DFT results

compound	symmetry	theory	result
Li3Ba3SbBi2	P-62m	PBEsol	unit cell volume 290.8 Å³; number of atoms in the cell 9
FeCoPd2	I4/mmm	EAM (force field)	unit cell volume (Z = 2) 106.0 Å³
TcCs2O3F3	P63mc	r2SCAN+rVV10	unit cell volume (Z = 2) 340.4 Å³
In5AlN6	Cm	GFN1-xTB (tight binding)	unit cell volume 395.8 Å³; number of atoms in the cell 24
PtCs6O2	P-31m	r2SCAN+rVV10	unit cell volume (9 atoms) 336.5 Å³; volume per atom 37.39 Å³
NbTiC	I41md	SevenNet-l3i5 (machine-learned potential)	unit cell volume (24 atoms) 331.9 Å³
Ni3Te2	Ibam	r2SCAN	unit cell volume 329.6 Å³; number of formula units Z 4
Ir4Ta4CaBa3	I4mm	PBEsol	unit cell volume 613.7 Å³; number of atoms in the cell 24; volume per atom 25.57 Å³
GaNiF5	Pnna	r2SCAN+U	unit cell volume (28 atoms) 308.0 Å³; volume per atom 11.00 Å³
Cu3Ba2O4Cl2	I4/mmm	rev-vdW-DF2	unit cell volume 425.0 Å³; number of atoms in the cell 22
NiAs-type CuSn	-	SCAN	unit cell volume 73.19 Å³; number of atoms in the cell 4
Si5Ge3Sn2	Cm	r2SCAN	unit cell volume (20 atoms) 467.7 Å³; volume per atom 23.39 Å³
GaAl4P2As3	I-4m2	r2SCAN	unit cell volume 437.3 Å³; number of atoms in the cell 20
PbBa2GeO5	P21	r2SCAN	unit cell volume 320.0 Å³; number of formula units Z 2
CrIn2O6	P-31m	MACE-MPA-0 (machine-learned potential)	unit cell volume (9 atoms) 108.9 Å³; volume per atom 12.10 Å³
VNbZrN3	P6322	MACE-MPA-0 (machine-learned potential)	unit cell volume 131.1 Å³; number of formula units Z 2
AlGaNSb	Pmm2	PBE	unit cell volume 75.82 Å³; number of atoms in the cell 4; volume per atom 18.96 Å³
KCsH2F4	I422	LDA	unit cell volume (16 atoms) 239.5 Å³
PtAu	Pm-3m	MACE-MPA-0 (machine-learned potential)	unit cell volume (2 atoms) 33.91 Å³
Pd5Se	C2/m	r2SCAN	unit cell volume 184.6 Å³; number of formula units Z 2; volume per atom 15.38 Å³
Sb3AsO6	P-1	r2SCAN+rVV10	unit cell volume 331.6 Å³; number of formula units Z 2; volume per atom 16.58 Å³
PbGe7	Pmm2	PBE	unit cell volume 208.5 Å³; number of formula units Z 1
Al2LaGe2	P-3m1	TPSS	unit cell volume 112.6 Å³; number of atoms in the cell 5; volume per atom 22.51 Å³
NbMoVC3	Imm2	PBEsol	unit cell volume (Z = 2) 120.0 Å³
Ga6Cr2Ta3	Pmmn	PBE	unit cell volume 337.7 Å³; number of formula units Z 2; volume per atom 15.35 Å³
Ru2CaS5O	Cm	SevenNet-0 (machine-learned potential)	unit cell volume (18 atoms) 320.1 Å³
ZrWGe2Si2	Amm2	PBE	unit cell volume (24 atoms) 381.1 Å³
Al2Mo3W3	Pmm2	MACE-MPA-0 (machine-learned potential)	unit cell volume 123.1 Å³; number of formula units Z 1; volume per atom 15.38 Å³
K2LiRhF6	Fm-3m	PET-MAD-S 1.6 (machine-learned potential)	unit cell volume 517.9 Å³; number of atoms in the cell 40
Zr2CSn	R-3m	r2SCAN+SOC	unit cell volume (hexagonal axes) 218.7 Å³; number of formula units Z 3
Al2Pt2CoCrTi2	F222	PBEsol	unit cell volume (Z = 8) 871.2 Å³
SnPd2Ba	Pmmn	r2SCAN+rVV10	unit cell volume (Z = 2) 203.8 Å³; volume per atom 25.48 Å³